- triclinic Mg$_4$TiN$_4$ [P$\bar{1}$, no. 2]: r²SCAN net magnetic moment 0.00 μB/formula unit
- orthorhombic nickel chromate (NiCrO$_4$) [Pnma, no. 62]: PBEsol (remark: doubtful; another spin order may be lower) net magnetic moment 2.00 μB/formula unit
- tetragonal MnFePt$_6$ [P4/mmm, no. 123]: WC net magnetic moment 8.90 μB/formula unit
- orthorhombic Cu$_2$Ni$_2$O$_3$ [Fddd, no. 70]: PBE+U net magnetic moment 0.00 μB/formula unit
- cubic MnSn [P2$_1$3, no. 198]: HISS (remark: another spin order may be lower) net magnetic moment 4.15 μB/formula unit
- tetragonal Y$_2$MgPd$_3$ [P4/mmm, no. 123]: r²SCAN net magnetic moment 0.00 μB/formula unit
- monoclinic AgTiVO$_5$ [Cc, no. 9]: r²SCAN net magnetic moment 0.00 μB/formula unit
- tetragonal Rb$_2$CdGeTe$_4$ [I$\bar{4}$2m, no. 121]: r²SCAN net magnetic moment 0.00 μB/formula unit
- euclase (BeAlSiO$_4$(OH)): r²SCAN+rVV10 net magnetic moment 0.00 μB/formula unit
- Mn2FePb [P4/mmm]: BEEF-vdW (remark: another spin order may be lower) net magnetic moment 8.33 μB/formula unit
- cubic SrRuO3 [Pm-3m]: PBE net magnetic moment 1.66 μB/formula unit
- triclinic Sn$_2$Ge$_2$O$_7$ [P$\bar{1}$, no. 2]: r²SCAN net magnetic moment 0.00 μB/formula unit